Simulation summary

r2SCAN gives cesium copper oxide (CsCuO) in I4/mmm a volumetric mass density of 4.81 g/cm³, an energy relative to the most stable decomposition products of -52 meV per atom and an atomization energy per atom of 3.53 eV per atom.
r²SCAN+U gives TlTi2F7 in Cmmm a volumetric mass density of 5.22 g/cm³ and a heat of formation with spin-orbit effects included of -3.329 eV per atom.
r2SCAN gives intermetallic TiW in Cmmm a volumetric mass density of 12 g/cm³.
r²SCAN+rVV10 gives a-HfO$_{2}$-TiO$_{2}$-SiO$_{2}$ (molar ratio 58:33:9) (remark: a learned potential made the glass) a gravimetric density of 7.044 g/cm³, a Young's modulus E of 130.808 GPa, a mean cationic coordination number ⟨CN⟩ of 5.940, a mean bond length ⟨d⟩ of 2.023 Å and a formation energy E$_{f}$ of -3.512 eV per atom.
r²SCAN+rVV10 predicts that a-HfO$_{2}$-TiO$_{2}$ (molar ratio 76:24) (remark: a learned potential made the glass) has a gravimetric density of 8.225 g/cm³, a Young's modulus E of 143.642 GPa, a mean cationic coordination number ⟨CN⟩ of 6.296, a mean bond length ⟨d⟩ of 2.075 Å and a formation energy E$_{f}$ of -3.632 eV per atom.
r²SCAN+rVV10 gives NaAsSe2 in Cc a volumetric mass density of 4.12 g/cm³, an energy relative to the most stable decomposition products of -34 meV per atom and an atomization energy per atom of 3.04 eV per atom.
PBEsol predicts that Nb2O3F3 in I213 has a volumetric mass density of 3.90 g/cm³, an energy relative to the most stable decomposition products of 5 meV per atom and a DOS(E$_{F}$) of 0.40 per eV per atom.
r²SCAN+rVV10 gives lanthanum gold oxide (La$_{4}$Au$_{2}$O) in Fd$\bar{3}$m a volumetric mass density of 9.05 g/cm³, an energy relative to the most stable decomposition products of 37 meV per atom, an atomization energy per atom of 5.28 eV per atom and a DOS(E$_{F}$) of 0.68 per eV per atom.
r2SCAN predicts that BaPtSe in P63/mmc has a volumetric mass density of 8.839 g/cm³, an average distance from each atom to its closest neighbor of 2.860 Å, an a of 4.476 Å, a lattice constant c of 8.907 Å and an average distance from the Se site to its 3 nearest neighbors of 2.584 Å.
r2SCAN gives Ca3CdSn3 in C2/m a volumetric mass density of 4.83 g/cm³, an energy relative to the most stable decomposition products of 35 meV per atom, an atomization energy per atom of 3.09 eV per atom and a DOS(E$_{F}$) of 0.39 per eV per atom.
r²SCAN+U gives Cs3Cu5O4 in P21 a volumetric mass density of 4.69 g/cm³ and an energy relative to the most stable decomposition products of 15 meV per atom.
PBEsol predicts that intermetallic LaMnGa in P4/nmm has a volumetric mass density of 6.912 g/cm³, an average distance from each atom to its closest neighbor of 2.712 Å, an a of 4.200 Å, a lattice constant c of 7.178 Å and a mean bond length at the La site for 9-fold coordination of 3.164 Å.
r2SCAN predicts that strontium bismuth oxide (Sr$_{5}$Bi$_{2}$O$_{2}$) in Ima2 has a volumetric mass density of 5.40 g/cm³, an energy relative to the most stable decomposition products of 60 meV per atom and an atomization energy per atom of 4.06 eV per atom.
r²SCAN+rVV10 predicts that rhodium gold antimonide (RhAu$_{3}$Sb$_{2}$) in P2$_{1}$/m has a volumetric mass density of 12.81 g/cm³, an energy relative to the most stable decomposition products of 158 meV per atom, an atomization energy per atom of 3.91 eV per atom and a DOS(E$_{F}$) of 0.31 per eV per atom.
r2SCAN predicts that intermetallic Ti$_{3}$Mn$_{5}$Al in Ama2 has a volumetric mass density of 5.59 g/cm³, an atomization energy per atom of 3.93 eV per atom and a DOS(E$_{F}$) of 0.68 per eV per atom.
r²SCAN+rVV10 gives a-In$_{2}$O$_{3}$-ZnO-Ga$_{2}$O$_{3}$ (31.1 mol% In$_{2}$O$_{3}$ and 17 mol% Ga$_{2}$O$_{3}$, balance ZnO) (remark: a learned potential made the glass) a gravimetric density of 6.183 g/cm³, a Young's modulus E of 102.371 GPa, a mean cationic coordination number ⟨CN⟩ of 4.872, a mean bond length ⟨d⟩ of 2.051 Å and a formation energy E$_{f}$ of -1.755 eV per atom.
In experiments on KO3Br (hexagonal, R3m), the density is 3.27 g/cm³ (298 K). PBEsol gives KO$_{3}$Br in P2$_{1}$/m a volumetric mass density of 3.016 g/cm³, an average distance from each atom to its closest neighbor of 1.895 Å, an a of 4.450 Å, a b of 6.025 Å, a lattice constant c of 7.201 Å and an angle β between the conventional lattice vectors a and c of 107.8 °.
r2SCAN predicts that Zn2Si2AsP3 in C2 has a volumetric mass density of 3.77 g/cm³, an energy relative to the most stable decomposition products of 4 meV per atom and an atomization energy per atom of 3.53 eV per atom.
r2SCAN predicts that intermetallic Mg$_{3}$TiNi$_{2}$ in Fd$\bar{3}$m has a volumetric mass density of 4.09 g/cm³, an energy relative to the most stable decomposition products of -27 meV per atom, an atomization energy per atom of 3.44 eV per atom and a DOS(E$_{F}$) of 0.43 per eV per atom.
r²SCAN+rVV10 predicts that cesium calcium bismuth antimonide (Cs$_{2}$Ca$_{2}$BiSb) in Pmma has a volumetric mass density of 4.30 g/cm³, an energy relative to the most stable decomposition products of 0 meV per atom and an atomization energy per atom of 2.87 eV per atom.
r2SCAN predicts that intermetallic Cs$_{3}$MgInSn$_{3}$ in Pm has a volumetric mass density of 3.97 g/cm³, an energy relative to the most stable decomposition products of 32 meV per atom and an atomization energy per atom of 2.31 eV per atom.
r²SCAN+rVV10 gives BiSb$_{3}$S$_{6}$ in P2$_{1}$/m a volumetric mass density of 5.10 g/cm³, an energy relative to the most stable decomposition products of 22 meV per atom and an atomization energy per atom of 3.27 eV per atom.
r2SCAN predicts that intermetallic Ni$_{3}$Pt$_{4}$ in R3 has a volumetric mass density of 16.7 g/cm³.
r2SCAN predicts that intermetallic LiSr$_{3}$Tl in Cmcm has a volumetric mass density of 4.07 g/cm³, an energy relative to the most stable decomposition products of 23 meV per atom, an atomization energy per atom of 2.05 eV per atom and a DOS(E$_{F}$) of 0.67 per eV per atom.